Simulation summary

At the r2SCAN meta-GGA level, CaMn3C4 in P-43m shows a volume of the unit cell of 101.2 Å³, a number of formula units Z of 1 and a volume per atom of 12.65 Å³. According to r2SCAN+D4, As₂O₃ in Pnma has a volume of the unit cell of 281.8 Å³ and a number of formula units Z of 4. According to r2SCAN meta-GGA, Ta₂MnFe₃ in P6₃/mmc has a volume of the unit cell of 162.1 Å³ and a number of atoms in the cell of 12. According to r2SCAN+U, Ba₂Fe₂Ti₄O₁₃ in C2/m has a volume of the unit cell (Z = 2) of 537.6 Å³. At the GGA-PBEsol level, CsRbAg₂SSe in Pm (remark: doubtful: it relaxed to a cell whose proportions differ from the given one's by over 8%) shows a volume of the unit cell of 215.3 Å³, a number of formula units Z of 1 and a volume per atom of 35.88 Å³. According to r2SCAN meta-GGA, Ir₃Zn₄ in R3̄m has a volume of the unit cell (hexagonal axes) of 310.8 Å³ and a number of atoms in the cell of 21. At the r2SCAN meta-GGA level, Mn₂₃B₆ in Fm3̄m shows a volume of the unit cell of 1305 Å³ and a number of formula units Z of 4. According to GGA-PBEsol, TaNbCo2Ge2 in P-4m2 has a volume of the unit cell of 89.87 Å³ and a number of atoms in the cell of 6. According to PET-OMat-S (machine-learned potential), Hg₂Zn₅S₆Te in R3m has a volume of the unit cell (hexagonal axes) of 978.9 Å³, a number of atoms in the cell of 42 and a volume per atom of 23.31 Å³. At the r2SCAN+rVV10 level, BePO₃F in C2/m shows a volume of the unit cell of 275.0 Å³ and a number of atoms in the cell of 24. At the GGA-PBE level, Bi₂AsPO₈ in C2 shows a volume of the unit cell of 357.5 Å³ and a number of atoms in the cell of 24. At the r2SCAN+D3(BJ) level, W₂TiMoSe₈ in Pmm2 shows a volume of the unit cell of 249.5 Å³ and a number of atoms in the cell of 12.